First-principles data

[r2SCAN+rVV10] BaEuMgBi2 (Cmc2_1, #36): unsigned on-site spin magnetic moment (Eu, w/ SOC) = 6.88 μB, net spin magnetic moment including spin–orbit interaction = 6.98 μB per formula unit
[DFT-r2SCAN] Ho3Os (Pnma, #62): single-crystal elastic constant C11 = 112 GPa, single-crystal elastic constant C12 = 54.6 GPa, single-crystal elastic constant C13 = 59.5 GPa, single-crystal elastic constant C22 = 111 GPa, single-crystal elastic constant C23 = 43.9 GPa, single-crystal elastic constant C33 = 104 GPa
[r2SCAN+rVV10] Ir2Te3Se3 (Pmn2_1, #31), (301) surface plane: γ_surf = 0.76 J m-2
[r2SCAN+rVV10] monoclinic NaSbS2: shear modulus G = 17 GPa, Young's modulus (Y) = 43 GPa
[HSE06 + spin-orbit coupling] Mg3ZnSe4 (P-43m, #215), negative charge carriers (e⁻): S (900 K, doping 1e+18 cm⁻³) = -427 μV K⁻¹, S (900 K, doping 1e+19 cm⁻³) = -236 μV K⁻¹, S (900 K, doping 1e+20 cm⁻³) = -86 μV K⁻¹
[r2SCAN+U] Ba3Fe2O6 (I4/mmm, #139): magnetization M = 0.00 Bohr magnetons per atom
[DFT-HSE06] Cu2InAlS4 (I-42m, #121), substitutional Si on the Al site (Si_{Al}) (remark: further charges may be stable): (+1/0) CTL above the VBM = 1.73 eV, (+1/0) CTL below the CBM = 0.03 eV
[DFT-r2SCAN] Zr2AsP (P63/mmc): small-sphere absorption in water over the 400–700 nm range = 15 μm²/μm³, small-sphere absorption in water over the 700–1350 nm range = 5.8 μm²/μm³
[MACE-MPA-0 (machine-learned potential)] ScTaN2O (Pmc2_1, #26): formation energy = -1.90 eV/atom
[PET-OMat-S+D3(BJ) (machine-learned potential)] Li3BrICl (Cc, #9): transverse acoustic velocity vT in polycrystalline form = 1.516 km s⁻¹, elastic-constant Debye temperature TD = 175.2 K
[DFT-r2SCAN] Zr2Pd4In3 (P-3m1, #164): mean atomic volume = 18.4 Å³/atom
[r2SCANh] SrO2 (I4/mmm, #139), uniaxial [100] strain of -2%: computed minimum vertical band gap = 4.308 eV
[DFT-HSE06] Nb2GaC MAX phase (P63/mmc), (11-20) surface, 6.2 Å film (remark: doubtful): DOS within ~0.2 eV of EF = 0.397 states/eV per atom
[DFT-r2SCAN] Sm7Rh3 (P6_3mc, #186) (remark: metallic, and in good metals electrons carry most of the heat): ratio of bulk modulus to shear modulus = 2.69, compressional wave velocity = 3.09 km s⁻¹, shear sound velocity = 1.54 km s⁻¹, average elastic wave velocity vm = 1.73 km s⁻¹, Debye temperature θD = 171 K, glass limit of κ_lat = 0.38 W m-1 K-1
[HSE06+D3] GaSBr (Pmn2_1, #31): computed energy gap = 3.40 eV
[r2SCAN + spin-orbit coupling] OsPS (P21/c) (remark: The undoped crystal's own electrons and holes change the coefficient by 10 μV/K or more up to 10¹⁹ per cm³ at 900 K, and the second set's often at heavier doping and lower temperature too. Those values hang on the gap, and on giving electrons and holes the same relaxation time. r2SCAN usually makes a gap too narrow. HSE06 gives these bands a gap of 1.56 eV): intrinsic Seebeck coefficient along the direction of highest electrical conductivity at 600 K = -220 μV K⁻¹, intrinsic Seebeck coefficient along the direction of highest electrical conductivity at 900 K = -185 μV K⁻¹, Seebeck coefficient α without doping (second most conductive axis, T = 600 K) = 475 μV K⁻¹, Seebeck coefficient α without doping (second most conductive axis, T = 900 K) = 382 μV K⁻¹, Seebeck coefficient S of the undoped material at 600 K along the principal axis of lowest conductivity = -173 μV K⁻¹, Seebeck coefficient S of the undoped material at 900 K along the principal axis of lowest conductivity = -174 μV K⁻¹